At the r2SCAN + SOC level, Ga2S3 (R-3m) (remark: The undoped crystal's own electrons and holes change the coefficient by 10 μV/K or more up to 10¹⁹ per cm³ at 600 K and up to 10²⁰ at 900 K, and the second set's often at heavier doping and lower temperature too. Those values, of which some even have their sign reversed, hang on the gap, and on giving electrons and holes the same relaxation time. r2SCAN usually makes a gap too narrow) shows a undoped conductivity over relaxation time (a, 300 K) of 0.00028 ×10¹⁸ per Ω m s, a undoped conductivity over relaxation time (a, 600 K) of 0.12 ×10¹⁸ per Ω m s, a undoped conductivity over relaxation time (a, 900 K) of 1.2 ×10¹⁸ per Ω m s, a undoped conductivity over relaxation time (c, 300 K) of 0.00037 ×10¹⁸ per Ω m s, a undoped conductivity over relaxation time (c, 600 K) of 0.13 ×10¹⁸ per Ω m s and a undoped conductivity over relaxation time (c, 900 K) of 1.0 ×10¹⁸ per Ω m s.
According to DFT (r2SCAN), Zr$_{2}$ZnC (R$\bar{3}$m) has a field gradient Vzz (Zr) of 5.52 ×10²¹ V/m², a field gradient's asymmetry (Zr) of 0.00, a quadrupole coupling size (Zr) of 23.5 MHz, a highest NQR line (Zr) of 7.04 MHz, a field gradient Vzz (Zn) of -7.61 ×10²¹ V/m² and a field gradient's asymmetry (Zn) of 0.00.
At the DFT (r2SCAN) level, Tl2Ru2O7 (Fd-3m) shows a shear modulus of 81 GPa and a Young's modulus of 210 GPa.
At the r2SCAN+rVV10 level, Ba$_{3}$GeO (I4/mcm) (remark: has imaginary modes) shows a most imaginary phonon frequency of -26 cm-1.
According to hybrid DFT (HSE06), K$_{3}$MgCl$_{5}$ (I4/mcm) has a calculated least direct gap of 5.95 eV and a calculated band gap with spin-orbit coupling of 5.80 eV.
According to DFT (r2SCAN), La2Mg6Sn3 (P-62m) has a shear modulus of 34.3 GPa, a Young's modulus of 83.5 GPa, a Poisson ratio of 0.22, a density of 4.45 g/cm³, a hydrostatic bulk modulus of 49.3 GPa and a universal anisotropy index of 0.05.
At the r2SCAN with HSE06 band edges level, La on Ba's site in Ba2MgMoO6 (Fm-3m) (remark: further charges may be stable) shows a unpaired electrons (charge +1) of 0.00 and a unpaired electrons (charge 0) of 1.
According to DFT (r2SCAN), La2Pd2Ge (Immm) has a resistivity times mean free path along worst axis of 47.0 ×10⁻¹⁶ Ω m².
At the hybrid DFT (HSE06) level, electrons in ErBi$_{2}$O$_{4}$Cl (P4/mmm) shows a Seebeck coefficient at 600 K (doping 1e+18 per cm³) of -424 μV/K, a Seebeck coefficient at 600 K (doping 1e+19 per cm³) of -232 μV/K and a Seebeck coefficient at 600 K (doping 1e+20 per cm³) of -81 μV/K.
According to SCAN+rVV10, silica (SiO$_{2}$) (I4$_{1}$/amd) (input structure in space group I41/amd) has a formation energy of -3.05 eV/atom. Experiment gives SiO2 (phase not stated) a formation enthalpy of -911 kJ/mol (298 K, crystalline).
At the DFT (r2SCAN) level, CsRuIO$_{6}$ (P312) shows a site moments (Ru) of 1.15 μB and a site moments (O) of 0.07 μB.
According to MS0, PdNi$_{2}$CoIn$_{2}$ (Cmmm) (remark: doubtful: it includes the strain energy of another functional's geometry) has a formation energy of -0.04 eV/atom.
At the hybrid DFT (HSE06) level, the (110) face of Ti$_{4}$Co$_{5}$Ag (P4/mmm) (film thickness 8.4 Å) shows a density of states within about 0.2 eV of the Fermi level of 0.415 states/eV per atom.
At the DFT (r2SCAN) level, Ta$_{3}$SiC (Cmcm) shows a shear modulus of 134 GPa, a Young's modulus of 341 GPa, a Poisson ratio of 0.28, a density of 13.7 g/cm³, a hydrostatic bulk modulus of 254 GPa and a universal anisotropy index of 0.39.
According to r2SCAN+U, Mo$_{8}$O$_{23}$ (P2/c) has an elastic constant (C44) of 38.7 GPa, an elastic constant (C55) of 65.0 GPa, an elastic constant (C66) of 45.5 GPa, an elastic constant (C15) of 4.8 GPa, an elastic constant (C25) of 1.6 GPa and an elastic constant (C35) of 0.4 GPa.
According to r2SCAN+rVV10, K$_{2}$Zn$_{13}$Se$_{14}$ (P$\bar{4}$m2) has a density of 5.05 g/cm³, an energy above competing phases of 36 meV/atom and a cohesive energy of 2.98 eV/atom.
According to r2SCAN with HSE06 band edges, an In$_{\mathrm{Y}}$ center in Y$_{2}$ScInS$_{6}$ (R3) (Wyckoff position 3a at (0, 0, 0.5), chemical potentials most favourable to the defect) has a formation energy with Fermi level at valence band top (charge +2) of -0.69 eV and a formation energy with Fermi level at valence band top (charge 0) of 0.06 eV.
At the DFT (r2SCAN) level, PdAg$_{2}$Zn$_{4}$ (P2/m) shows a permittivity at 633 nm (ε1) of -17 and a permittivity at 633 nm (ε2) of 12.
At the DFT (r2SCAN) level, magnesium sulfide (MgS) (P4) shows a shear modulus of 51 GPa and a Young's modulus of 124 GPa.
According to rev-vdW-DF2, the (100) face of Sc$_{2}$Ga$_{3}$AlN$_{6}$ (C2/m) (film thickness 13.6 Å) has a surface ionization energy of 4.48 eV.
According to DFT (r2SCAN), NbFe2B (Cmcm) has a mean Bader basin volume (Nb) of 13.0 Å³, a mean Bader basin volume (Fe) of 11.3 Å³ and a mean Bader basin volume (B) of 9.2 Å³.
According to DFT (r2SCAN), a self-trapped electron in K$_{3}$MnCrO$_{8}$ (R3m) has a trapping energy of 0.61 eV, a level below conduction band of 1.24 eV and a distortion energy of 0.63 eV.
According to hybrid DFT (HSE06), AgCuCdSiSe$_{4}$ (Pc) has a calculated least direct gap of 1.46 eV and a calculated band gap with spin-orbit coupling of 1.42 eV.
According to HSE06 + SOC, electrons in AgAs2 (P21/c) has a highest power factor over relaxation time (with a coefficient of at least 100 microvolt per K, 300 K) of 20 ×10¹⁰ W/(m K² s).
At the DFT (r2SCAN) level, Cu3Au-type ZrPt$_{3}$ shows an elastic constant (C11) of 360 GPa, an elastic constant (C12) of 183 GPa and an elastic constant (C44) of 129 GPa.
According to r2SCAN+rVV10, C$_{11}$H$_{8}$N$_{2}$ (Cc) has a distance to the next valence band of 0.00 eV.
According to hybrid DFT (HSE06), PdHf$_{7}$O$_{16}$ (Cc) has a calculated band gap with spin-orbit coupling of 3.02 eV.
At the DFT (r2SCAN) level, Ba4La2Cu2O9 (P-4n2) shows a nearest neighbours (Cu–O) of 1.96 Å, a nearest neighbours (La–O) of 2.31 Å and a nearest neighbours (Ba–O) of 2.63 Å.
At the DFT (r2SCAN) level, Na$_{3}$P$_{3}$O$_{6}$N$_{3}$H$_{3}$·H$_{2}$O (C2) shows an electron Frohlich coupling of 3.07, an electron polaron binding of 165 meV, an electron polaron mass of 1.0 m_e and a mean longitudinal polar phonon of 51 meV.
According to DFT (r2SCAN), Mo2ZrTiSi4 (Pm) has a formation energy of -0.49 eV/atom.
At the a dielectric-dependent hybrid + SOC level, the PbHfO$_{3}$/CaZrO$_{3}$ heterojunction, pseudomorphic on CaZrO$_{3}$(001) (remark: this method failed a lab check: barrier for electrons) shows an electron barrier from the first layer into the second of 1.973 eV.
At the DFT (r2SCAN) level, La$_{2}$PtAg (P2$_{1}$/m) shows a field gradient Vzz (Ag) of 7.36 ×10²¹ V/m² and a field gradient's asymmetry (Ag) of 0.70.